We ran r2SCAN on MgAgZn2 (space group P4mm, #99) and found that its ΔE_hull is 71 meV/atom, its cohesive energy is 1.95 eV per atom, its density of states at the Fermi level is 0.22 per eV per atom, its band value of the electronic specific heat coefficient is 2.08 mJ/(mol K²) and its mass per unit volume is 6.75 g cm⁻³.

When HfZrCoRh (space group F-43m, #216) is calculated with r2SCAN, the ΔE_hull is 70 meV/atom, the cohesive energy is 6.13 eV per atom, the density of states at the Fermi level is 0.66 per eV per atom, the band value of the electronic specific heat coefficient is 6.24 mJ/(mol K²), the mass per unit volume is 10.56 g cm⁻³ and the E_form (SOC) is -0.582 eV per atom.

We ran PBEsol+DMFT on RuNi3Co2 (space group P3m1) and found that its electronic specific heat coefficient is 66.06 mJ/(mol K²).

We ran r2SCAN on Sc3Mg2 (space group R-3m) and found that its ΔE_hull is 51 meV/atom, its cohesive energy is 3.08 eV per atom, its density of states at the Fermi level is 0.65 per eV per atom, its band value of the electronic specific heat coefficient is 7.70 mJ/(mol K²) and its mass per unit volume is 2.51 g cm⁻³.

When Mn6N (space group P-31m, #162) (ε_biax = +0.8% in the (0001) plane) is calculated with PBEsol+DMFT, the electronic specific heat coefficient is 30.737 mJ/(mol K²).

When Si5O(PO4)6 (space group R-3, #148) is calculated with r2SCAN, the Cv (T = 50 K) is 40 J/(mol K), the Cv (T = 100 K) is 148 J/(mol K), the Cv (T = 200 K) is 364 J/(mol K), the Cv (T = 298 K) is 515 J/(mol K), the Cv (T = 600 K) is 742 J/(mol K) and the Cv (T = 1000 K) is 832 J/(mol K).

We ran PBEsol+DMFT on Ti6Al3C2N (space group P6322, #182) and found that its electronic specific heat coefficient is 11.54 mJ/(mol K²).

When CaAg2P2 (space group I4/mmm, #139) is calculated with r2SCAN, the ΔE_hull is 123 meV/atom, the cohesive energy is 3.37 eV per atom, the density of states at the Fermi level is 0.38 per eV per atom, the band value of the electronic specific heat coefficient is 4.50 mJ/(mol K²) and the mass per unit volume is 5.53 g cm⁻³.

We ran r2SCAN on CaYNi4Si4 (space group P4/mmm, #123) and found that its ΔE_hull is 2 meV/atom, its cohesive energy is 5.11 eV per atom, its density of states at the Fermi level is 0.53 per eV per atom, its band value of the electronic specific heat coefficient is 12.5 mJ/(mol K²) and its mass per unit volume is 5.29 g cm⁻³.

We ran PBEsol+DMFT on CaLaNb2O6 (space group R32, #155) and found that its electronic specific heat coefficient is 13.80 mJ/(mol K²).

When Tb2Ru2O7 pyrochlore is calculated with r2SCAN, the vibrational entropy at 50 K is 15 J/(mol K), the vibrational entropy at 100 K is 55 J/(mol K), the vibrational entropy at 200 K is 142 J/(mol K), the vibrational entropy at 298 K is 218 J/(mol K), the vibrational entropy at 600 K is 384 J/(mol K) and the vibrational entropy at 1000 K is 518 J/(mol K).

When HfNi9Zn2 (space group P4/mmm, #123) is calculated with r2SCAN, the ΔE_hull is 22 meV/atom, the cohesive energy is 4.49 eV per atom, the density of states at the Fermi level is 0.60 per eV per atom, the band value of the electronic specific heat coefficient is 16.9 mJ/(mol K²), the mass per unit volume is 10.03 g cm⁻³ and the E_form (SOC) is -0.231 eV per atom.

We ran r2SCAN on Y3Pd7As4 (space group C2/m) and found that its ΔE_hull is 0.0 meV/atom, its cohesive energy is 4.74 eV per atom, its density of states at the Fermi level is 0.52 per eV per atom, its band value of the electronic specific heat coefficient is 17.2 mJ/(mol K²) and its mass per unit volume is 8.75 g cm⁻³.

When SrMg2Cu (space group Cmcm) is calculated with r2SCAN, the ΔE_hull is 25 meV/atom, the cohesive energy is 2.36 eV per atom, the density of states at the Fermi level is 0.53 per eV per atom, the band value of the electronic specific heat coefficient is 4.96 mJ/(mol K²) and the mass per unit volume is 3.29 g cm⁻³.

We ran r2SCAN+rVV10 on Cd3ZnTe4 (space group P-43m, #215) and found that its Cv (T = 50 K) is 100.8 J/(mol K), its Cv (T = 100 K) is 160.0 J/(mol K), its Cv (T = 200 K) is 188.0 J/(mol K), its Cv (T = 298 K) is 194.4 J/(mol K), its Cv (T = 600 K) is 198.4 J/(mol K) and its Cv (T = 1000 K) is 199.2 J/(mol K).

Experiment gives unstrained MoB (phase not stated) a Sommerfeld coefficient of 2.32 mJ/(mol K²). When beta-MoB (space group Cmcm, #63) (ε_biax = -1.6% in the (001) plane) is calculated with PBEsol+DMFT, the electronic specific heat coefficient is 2.220 mJ/(mol K²).

When Cs2Hg2SnI4 (space group I4/mmm, #139) is calculated with r2SCAN+rVV10, the ΔE_hull is 31 meV/atom, the cohesive energy is 2.33 eV per atom, the density of states at the Fermi level is 0.019 per eV per atom, the band value of the electronic specific heat coefficient is 0.36 mJ/(mol K²), the mass per unit volume is 5.89 g cm⁻³ and the E_form (SOC) is -0.942 eV per atom.

We ran PBEsol+DMFT on InCo2AsP (space group Fmm2) and found that its electronic specific heat coefficient is 8.470 mJ/(mol K²).

When VW2Al8 (space group C2/m) is calculated with r2SCAN, the ΔE_hull is 19 meV/atom, the cohesive energy is 4.71 eV per atom, the density of states at the Fermi level is 0.36 per eV per atom, the band value of the electronic specific heat coefficient is 9.2 mJ/(mol K²), the mass per unit volume is 6.49 g cm⁻³ and the E_form (SOC) is -0.218 eV per atom.

When MgCu2In (space group Fm-3m) is calculated with r2SCAN, the lowest optical-branch frequency at the BZ center (negative for an imaginary mode) is 112.1 cm-1, the average linear thermal expansion coefficient at room temperature is 20.05 ppm/K, the Gruneisen gamma at room temperature is 2.216, the isobaric heat capacity at room temperature is 99.32 J/(mol K) and the entropy at 298.15 K is 150.68 J/(mol K).

When MnAu4Zn3 (space group I4/mmm) is calculated with r2SCAN, the ΔE_hull is 8 meV/atom, the cohesive energy is 2.92 eV per atom, the density of states at the Fermi level is 0.26 per eV per atom, the band value of the electronic specific heat coefficient is 4.96 mJ/(mol K²), the mass per unit volume is 13.63 g cm⁻³ and the E_form (SOC) is -0.261 eV per atom.

We ran r2SCAN+U on Cr2TiO4 (space group I41/amd) and found that its vibrational entropy at 50 K is 10.5 J/(mol K), its vibrational entropy at 100 K is 36.4 J/(mol K), its vibrational entropy at 200 K is 92.4 J/(mol K), its vibrational entropy at 298 K is 140.7 J/(mol K), its vibrational entropy at 600 K is 245.0 J/(mol K) and its vibrational entropy at 1000 K is 329.7 J/(mol K).

When TiTa2W5 (space group I4/mmm, #139) is calculated with r2SCAN, the ΔE_hull is 54 meV/atom, the cohesive energy is 7.60 eV per atom, the density of states at the Fermi level is 0.84 per eV per atom, the band value of the electronic specific heat coefficient is 15.76 mJ/(mol K²), the mass per unit volume is 16.92 g cm⁻³ and the E_form (SOC) is -0.045 eV per atom.

We ran r2SCAN+U on TlCrMo2O8 (space group Pnma, #62) and found that its Cv (T = 50 K) is 59 J/(mol K), its Cv (T = 100 K) is 116 J/(mol K), its Cv (T = 200 K) is 187 J/(mol K), its Cv (T = 298 K) is 224 J/(mol K), its Cv (T = 600 K) is 272 J/(mol K) and its Cv (T = 1000 K) is 288 J/(mol K).

When IrBi2 (space group C2/m) is calculated with r2SCAN+rVV10, the ΔE_hull is 46 meV/atom, the cohesive energy is 4.24 eV per atom, the density of states at the Fermi level is 0.43 per eV per atom, the band value of the electronic specific heat coefficient is 3.06 mJ/(mol K²), the mass per unit volume is 13.13 g cm⁻³ and the E_form (SOC) is 0.057 eV per atom.

When WNi3 (space group I4/mmm) is calculated with PBEsol+DMFT, the electronic specific heat coefficient is 8.380 mJ/(mol K²).

We ran r2SCAN on Ti2MoAu2 (space group Cmmm, #65) and found that its ΔE_hull is 71 meV/atom, its cohesive energy is 4.69 eV per atom, its density of states at the Fermi level is 0.59 per eV per atom, its band value of the electronic specific heat coefficient is 6.95 mJ/(mol K²), its mass per unit volume is 11.29 g cm⁻³ and its E_form (SOC) is -0.336 eV per atom.

We ran r2SCAN on Co2CrGa (space group P4/mmm) and found that its ΔE_hull is 69 meV/atom, its cohesive energy is 3.97 eV per atom, its density of states at the Fermi level is 0.65 per eV per atom, its band value of the electronic specific heat coefficient is 6.12 mJ/(mol K²) and its mass per unit volume is 8.65 g cm⁻³.

When CaScPt2Al (space group I-4m2, #119) is calculated with r2SCAN, the ΔE_hull is 67 meV/atom, the cohesive energy is 5.32 eV per atom, the density of states at the Fermi level is 0.48 per eV per atom, the band value of the electronic specific heat coefficient is 5.60 mJ/(mol K²), the mass per unit volume is 8.17 g cm⁻³ and the E_form (SOC) is -1.096 eV per atom.

We ran PBEsol+DMFT on Zr2VAu (space group P4/mmm) and found that its electronic specific heat coefficient is 19.676 mJ/(mol K²).

We ran r2SCAN on Zr2Ni2In (space group P42/mnm, #136) and found that its ΔE_hull is 0.0 meV/atom, its cohesive energy is 5.16 eV per atom, its density of states at the Fermi level is 0.57 per eV per atom, its band value of the electronic specific heat coefficient is 6.70 mJ/(mol K²) and its mass per unit volume is 8.05 g cm⁻³.

When KSrCu2Cl6 (space group P-1) is calculated with r2SCAN+U+rVV10, the ΔE_hull is 117 meV/atom, the density of states at the Fermi level is 0.88 per eV per atom, the band value of the electronic specific heat coefficient is 20.7 mJ/(mol K²) and the mass per unit volume is 2.67 g cm⁻³.